First-principles data

B2 TiCo in Pm-3m by EAM (force field) -> unit-cell volume 28.36 Å³, number of atoms in the cell 2
zirconium tungsten nitride ZrWN2 in P-6 by PET-MAD-S 1.6 (machine-learned potential) -> volume of the unit cell 141.3 Å³, number of formula units Z 3
tantalum vanadium tungsten silicide TaVWSi6 in Fmm2 by DFT (PBEsol) -> cell volume (36 atoms) 484.8 Å³
YLuB4C4 in P4/m by DFT-LDA -> volume of the conventional unit cell 94.64 Å³, number of formula units Z 1
RbSbClF3 in Pbca by r2SCAN meta-GGA -> conventional cell volume (Z = 8) 1023 Å³
chalcopyrite silver gallium ditelluride by DFT (PBE) -> unit cell volume 506.1 Å³, number of atoms in the cell 16
zirconium vanadium carbide Zr2VC3 in P4/mmm by r2SCAN meta-GGA -> unit cell volume (12 atoms) 141.5 Å³
molybdenum vanadium telluride Mo3VTe8 in Pmm2 by r²SCAN+rVV10 -> conventional cell volume (12 atoms) 308.5 Å³, volume per atom 25.70 Å³
gallium sesquitelluride (Ga2Te3) in Cc by r²SCAN+rVV10 -> volume of the conventional unit cell (20 atoms) 628.8 Å³, volume per atom 31.44 Å³
lanthanum neodymium bismuth oxide LaNdBiO2 in P4/mmm by DFT (PBEsol) -> cell volume V (10 atoms) 220.4 Å³
CdRh2In in Fm-3m by HSE06 hybrid DFT -> unit cell volume (16 atoms) 259.6 Å³
yttrium copper oxide Y3CuO6 in P-1 by SevenNet-l3i5 (machine-learned potential) -> cell volume V 133.0 Å³, number of atoms in the cell 10, volume per atom 13.30 Å³